DFT results

When Ti₁₅S₂₈ in P312 is calculated with r2SCAN+rVV10, the interlayer slip barrier per unit area is 0.18 meV Å⁻² and the sliding energy barrier (higher value if there are two interlayer gaps) is 0.18 meV Å⁻². When Lu2V2O7 in P1 is calculated with r2SCAN+U, the E_above_hull is 58 meV atom⁻¹ and the D_calc is 6.11 g/cc. We ran r2SCAN+rVV10 on C₆H₁₆Ag₂Br₄N₂ in P2₁/c and found that its in-plane electron mass is 0.69 m0, its electron effective mass for density of states calculations is 0.72 m0, its effective density of states in the conduction band at 300 K is 1.5e+19 cm⁻³, its E_CB2 − E_CB1 is 0.66 eV, its hole mass is 4.5 m0 and its hole effective mass parallel to the layers is 3.1 m0. We ran DFT (r2SCAN) on Ni₈GaGe₂ in Immm and found that its elastic stiffness constant C11 is 281 GPa, its elastic stiffness constant C12 is 171 GPa, its elastic stiffness constant C13 is 154 GPa, its elastic stiffness constant C22 is 232 GPa, its elastic stiffness constant C23 is 155 GPa and its elastic stiffness constant C33 is 241 GPa. When Rb2KHgF6 in P-1 is calculated with DFT (r2SCAN), the E_above_hull is 0.0 meV atom⁻¹, the cohesive energy (E_coh) is 3.15 eV per atom, the D_calc is 4.53 g/cc and the SOC-corrected formation energy is -2.342 eV per atom. We ran RS-DDH on AgCdF3 in Pm-3m and found that its theoretical smallest direct gap is 6.004 eV. When IrPd₃As₈(0001) in R3̄ (t_film = 10.4 Å) is calculated with r2SCAN+SOC, the workfunction is 4.87 eV. We ran r2SCANh on Sr₂MnZnO₂S₂ in Cm and found that its theoretical E_gap is 3.06 eV. When Pb₃STeSe in C2/m (biaxially strained by +2.4% in the (100) plane) is calculated with DFT (r2SCAN), the average volume per atom is 30.9 Å³ per atom. When LaRuRhP₂ in I4̄m2 is calculated with DFT (r2SCAN), the ρ × λ (worst axis) is 20.4 ×10⁻¹⁶ Ω m². When CaLa₂Ni₂Pt₇ in R3̄m is calculated with DFT (r2SCAN), the Ca 3d contribution to N(E_F) in states per eV per Ca atom is 0.12, the La 5d contribution to N(E_F) in states per eV per La atom is 0.36, the La 4f contribution to N(E_F) in states per eV per La atom is 0.054, the Ni 3d contribution to N(E_F) in states per eV per Ni atom is 0.65 and the Pt 5d contribution to N(E_F) in states per eV per Pt atom is 0.34. When cesium silver indium chloride double perovskite in Fm3̄m (using the Cs₂AgBiCl₆ cell parameters) is calculated with DFT (PBEsol), the minimum optical phonon frequency ω_min at the Γ point (imaginary modes negative) is 35.94 cm^-1 and the refractive index difference n_e − n_o is 0.000. We ran DFT (r2SCAN) on Ti₂Fe₂Ni₂GaAl in P4̄m2 and found that its normalized volume derivative of the magnetic moment, (V/M)(dM/dV) is 2.40 and its bulk modulus is 166 GPa. We ran DFT (r2SCAN) on ZrCoIrAl in F4̄3m and found that its L* is 72, its redness (a*) is -2, its CIELAB yellow-blue coordinate b* is -2 and its C* (CIELAB color) is 3. We ran HSE06 + spin-orbit coupling on holes in Rb₂Sn₂O₃ in R3̄m and found that its peak relaxation-time-normalized power factor at 300 K is 2.0 ×10¹⁰ W/(m K² s), its peak relaxation-time-normalized power factor at 600 K is 5.4 ×10¹⁰ W/(m K² s) and its peak relaxation-time-normalized power factor at 900 K is 9.6 ×10¹⁰ W/(m K² s). We ran DFT (r2SCAN) on Tl₂CrZr₂S₆ in C2/m and found that its electron effective mass for density of states calculations is 2.2 m0, its effective density of states in the conduction band at 300 K is 8.1e+19 cm⁻³, its energy distance to the next-lowest conduction band with the same spin orientation is 0.06 eV, its hole mass is 2.4 m0, its hole density-of-states effective mass is 4.0 m0 and its N_V (300 K) is 2e+20 cm⁻³.